Simulation summary

Crystal; Space group; Theory; Remark; Result
hexagonal Gd6RuBi2; P-62m; r2SCAN; -; magnetic moment 47.83 μB/formula unit
orthorhombic Zn2BeO3; Imm2; r²SCAN+rVV10; -; magnetic moment 0.00 μB/formula unit
rhombohedral strontium nitride iodide; R-3m; HSE06; -; total magnetic moment 0.00 μB per formula unit
monoclinic Cs3SrTlSn3; Cc; r2SCAN; -; net magnetic moment 0.00 μB per formula unit
monoclinic Mg3VN2Se2; P21/m; r²SCAN+rVV10; -; magnetic moment per formula unit 0.00 μB
IrPtGe; Pnma; r2SCAN; -; magnetic moment per formula unit 0.00 μB
scheelite-type hafnium silicate; I41/a; LDA; -; total magnetic moment 0.00 μB per formula unit
triclinic LiOsCl6; P-1; M08-SO; -; net magnetic moment 0.00 μB per formula unit
Ti2CuAl3; P63/mmc; PBEsol; -; magnetic moment 0.62 μB/formula unit
tetragonal Sr2IrNiO6; I4/m; r2SCAN; other calculations of this phase find no net moment; net moment 5.0 μB/formula unit
rhombohedral La2Th2Pu; R-3m; r²SCAN+rVV10; -; net magnetic moment 6.7 μB/formula unit
Ta3Fe4AlSb2; P3m1; r2SCAN; -; total spin moment per formula unit 0.00 μB
tetragonal AgRuF6; P42/mcm; r2SCAN; -; magnetic moment 0.00 μB/formula unit
tetragonal K2Au; I4/mmm; r²SCAN+rVV10; -; net magnetic moment 0.00 μB per formula unit
tetragonal Sc4FeCo; P4/mmm; PBEsol; -; net moment per formula unit 0.63 μB
Ni7O8; Fm-3m; r2SCAN; -; net magnetic moment 0.00 μB/formula unit
hexagonal CsLuSe2; P63/mmc; r²SCAN+rVV10; -; M_tot per f.u. 0.00 μB
hexagonal Ti2SnB2; P-6m2; r2SCAN; -; net moment per formula unit 0.00 μB
tetragonal Hf2Ga7; P4/mmm; PBE; -; total magnetic moment per formula unit 0.00 μB
monoclinic Ga2HfTaN5; Cm; r2SCAN; -; total magnetic moment 0.00 μB per formula unit
cubic Rb2UBr6; Fm-3m; HSE06; -; total magnetic moment 2.00 μB per formula unit
tetragonal Ti5NbCo4; P4/mmm; PBEsol; -; net magnetic moment 2.04 μB per formula unit
L12 Fe3Ge; -; r²SCAN+rVV10; -; M_tot per f.u. 7.75 μB
monoclinic CoPd4; C2/m; HISS; "doubtful: the cells may be in different spin or electronic states, so their differences needn't come from the stated change; another spin order may be lower"; total spin moment per formula unit 3.72 μB